Within DFT-PBEsol, YRu2Sb2 (I4/mmm) is found to have a unit cell volume of 205.5 Å³ and a number of atoms in the cell of 10.
Within DFT (LDA), MgCdSe2 (I-42d) is found to have a unit cell volume of 417.3 Å³, a number of formula units Z of 4 and a volume per atom of 26.08 Å³.
N3 Pd2 Ti4 (#164) was studied in DFT-r2SCAN, where its unit cell volume equals 104.0 Å³, its number of formula units Z equals 1 and its volume per atom equals 11.56 Å³.
Within r2SCAN-L, Ga1 Mg1 (#65) is found to have a unit cell volume (8 atoms) of 147.0 Å³ and a volume per atom of 18.37 Å³.
Within r2SCAN+U+rVV10, CdI2-type nickel(IV) oxide is found to have a unit cell volume of 28.89 Å³ and a number of formula units Z of 1.
Within DFT-PBE, As2 In4 P1 Sb1 (#6) is found to have a unit cell volume of 247.7 Å³ and a number of formula units Z of 1.
SrFeRuO6 (P312) was studied in DFT-r2SCAN, where its unit cell volume equals 117.6 Å³, its number of atoms in the cell equals 9 and its volume per atom equals 13.07 Å³.
VSnS4 (P2/m) was studied in PBE+D3(BJ), where its unit cell volume equals 116.9 Å³ and its number of atoms in the cell equals 6.
Within DFT-r2SCAN, Ga2 La3 Ni2 (#57) is found to have a unit cell volume of 626.1 Å³, a number of atoms in the cell of 28 and a volume per atom of 22.36 Å³.
Within HSEsol, Tl2Mg12Zn12Te13Se13 (P1) is found to have a unit cell volume of 1438 Å³, a number of formula units Z of 1 and a volume per atom of 27.66 Å³.
Within DFT-PBEsol, Ru1 V2 (#164) is found to have a unit cell volume of 77.75 Å³, a number of formula units Z of 2 and a volume per atom of 12.96 Å³.
Na2InH5 (P4/mmm) was studied in DFT-r2SCAN, where its unit cell volume equals 118.0 Å³, its number of formula units Z equals 1 and its volume per atom equals 14.75 Å³.
K<sub>2</sub>CN<sub>2</sub> (dipotassium cyanamide) (#12) was studied in DFT-HSE06, where its unit cell volume equals 182.7 Å³, its number of atoms in the cell equals 10 and its volume per atom equals 18.27 Å³.
Within DFT-r2SCAN, As1 In4 P1 Sb2 (#156) is found to have a unit cell volume of 248.5 Å³ and a number of formula units Z of 1.
Within r2SCAN+rVV10, Ag2 Al1 Mn1 Te4 (#82) is found to have a unit cell volume (Z = 2) of 485.0 Å³ and a volume per atom of 30.31 Å³.
In1 O3 Sb1 (#14) was studied in r2SCAN+rVV10, where its unit cell volume equals 318.0 Å³ and its number of atoms in the cell equals 20.
Sr2ZrSnO6 (P4/mbm) was studied in rigid-ion Morse (force field), where its unit cell volume (20 atoms) equals 275.1 Å³.
B4 Ti1 V1 (#166) was studied in DFT-r2SCAN, where its unit cell volume (hexagonal axes, Z = 6) equals 303.1 Å³.
Within PBE+D3(BJ), Janus SnSSe (P3m1) is found to have a unit cell volume of 72.11 Å³, a number of atoms in the cell of 3 and a volume per atom of 24.04 Å³.
Within DFT (LDA), Ta (elemental tantalum) (#225) is found to have a unit cell volume (4 atoms) of 70.96 Å³.
Ag3 Au3 In1 (#176) was studied in DFT-r2SCAN, where its unit cell volume (Z = 2) equals 250.6 Å³.
Cd1 Ge7 P2 (#119) was studied in r2SCANh, where its unit cell volume equals 452.6 Å³ and its number of formula units Z equals 2.
Hf1 S8 Se2 Sn4 (#156) was studied in rev-vdW-DF2, where its unit cell volume (15 atoms) equals 351.1 Å³.
Within DFT-r2SCAN, Ir3 Ta1 (#194) is found to have a unit cell volume (Z = 2) of 118.5 Å³.